{"compound": "Ba4LaIn5", "space_group": "P4/mmm", "method": "r2SCAN", "ΔE_f [eV/atom]": -0.54}
{"compound": "AlClSe", "space_group": "C2/m, no. 12", "method": "r2SCAN+rVV10", "ΔE_f [eV/atom]": -1.37}
{"compound": "Ag₂PtZn₅", "space_group": "I4/mmm, no. 139", "method": "r2SCAN", "ΔE_f [eV/atom]": -0.21}
{"compound": "Cu₃W", "space_group": "P6₃/mmc, no. 194", "method": "r2SCAN+SOC", "ΔE_f [eV/atom]": 0.46}
{"compound": "Au₃Pd₇Sc₂", "space_group": "Fmmm, no. 69", "method": "r2SCAN", "ΔE_f [eV/atom]": -0.59}
{"compound": "Fe₂Mn₄P₃", "space_group": "Amm2, no. 38", "method": "r2SCAN", "ΔE_f [eV/atom]": -0.45}
{"compound": "CMo₃NTi", "space_group": "Imm2, no. 44", "method": "SCAN", "remark": "doubtful: it includes the strain energy of another functional's geometry", "ΔE_f [eV/atom]": -0.47}
{"compound": "FeGe₂Ni₈", "space_group": "Immm, no. 71", "method": "r2SCAN", "ΔE_f [eV/atom]": -0.14}
{"compound": "SrAg2GeS3Se", "space_group": "P2", "method": "r2SCAN", "ΔE_f [eV/atom]": -0.86}
{"compound": "AlAsP₃Sb₃", "space_group": "Amm2, no. 38", "method": "HSE06", "remark": "doubtful: it includes the strain energy of another functional's geometry", "ΔE_f [eV/atom]": 0.07}
{"compound": "NbO₄Zr", "space_group": "I4₁md, no. 109", "method": "MS1", "remark": "doubtful: it includes the strain energy of another functional's geometry", "ΔE_f [eV/atom]": -3.03}
{"compound": "Cr₃Fe₂Se₈", "space_group": "R3m, no. 160", "method": "PBEsol", "ΔE_f [eV/atom]": -0.35}
{"compound": "AsLaMn₂N", "space_group": "Cmcm, no. 63", "method": "r2SCAN", "ΔE_f [eV/atom]": -1.02}
{"compound": "Ca₂CeO₆W", "space_group": "R-3, no. 148", "method": "r2SCAN+U", "ΔE_f [eV/atom]": -3.05}
{"compound": "magnesium hydride (MgH₂)", "space_group": "Pbca, no. 61", "method": "r2SCAN", "ΔE_f [eV/atom]": -0.22, "experiment": "MgH2 (rutile type, P42/mnm): formation enthalpy = -74.5 kJ/mol (298 K)"}
{"compound": "zirconium tetrachloride (ZrCl₄)", "space_group": "P2/c, no. 13", "method": "PBEsol", "ΔE_f [eV/atom]": -1.86, "experiment": "formation enthalpy = -979.8 kJ/mol, or -2.031 eV/atom (monoclinic, 298 K)"}
{"compound": "AgScSeS", "space_group": "R3m", "method": "r2SCAN", "ΔE_f [eV/atom]": -1.36}
{"compound": "Fe₂MgNb", "space_group": "Fm-3m, no. 225", "method": "PBEsol", "ΔE_f [eV/atom]": 0.09}
{"compound": "NbSn₂", "space_group": "I4/mmm, no. 139", "method": "LDA", "remark": "doubtful: it includes the strain energy of another functional's geometry", "ΔE_f [eV/atom]": -0.15}
{"compound": "CsGeSe₄Sm", "space_group": "P2₁2₁2₁, no. 19", "method": "LAK", "ΔE_f [eV/atom]": -1.31}
{"compound": "Bi₂GaO₅", "space_group": "Cc, no. 9", "method": "HSE06", "ΔE_f [eV/atom]": -1.26}
{"compound": "VNiRhIr", "space_group": "Pmmm", "method": "r2SCAN", "ΔE_f [eV/atom]": -0.38}
{"compound": "Au₃GaY₄", "space_group": "Pmm2, no. 25", "method": "r2SCAN", "ΔE_f [eV/atom]": -0.88}
{"compound": "CoF₁₂P₂", "space_group": "P-1, no. 2", "method": "r2SCAN+U+rVV10", "ΔE_f [eV/atom]": -2.69}
{"compound": "Y6ZnS4", "space_group": "Cmcm", "method": "r2SCAN", "ΔE_f [eV/atom]": -1.75}
{"compound": "Li2BeF4", "space_group": "R-3", "method": "BEEF-vdW", "ΔE_f [eV/atom]": -3.25, "experiment": "formation enthalpy = -2274 kJ/mol (298 K)"}
{"compound": "Hf₂Te₆Ti", "space_group": "C2/m, no. 12", "system": "isolated sheet, 1-layer-thick film", "method": "optPBE-vdW", "remark": "doubtful: it includes the strain energy of another functional's geometry", "ΔE_f [eV/atom]": -0.69}
{"compound": "AuCu₅", "space_group": "Cmmm, no. 65", "method": "r2SCAN", "ΔE_f [eV/atom]": -0.02}
{"compound": "Cu₄HfSc", "space_group": "P4/mmm, no. 123", "method": "PBEsol", "ΔE_f [eV/atom]": -0.20}
{"compound": "Mn₂SnTi", "space_group": "Fm-3m, no. 225", "method": "r2SCAN", "ΔE_f [eV/atom]": -0.23}
{"compound": "Pb0.938V0.062O", "space_group": "P4/nmm", "system": "random alloy", "method": "r2SCAN+rVV10", "ΔE_f [eV/atom]": -1.30}
{"compound": "ordered IrGe₀.₅Si₀.₅", "space_group": "P2₁/c, no. 14", "method": "r2SCAN", "ΔE_f [eV/atom]": -0.56}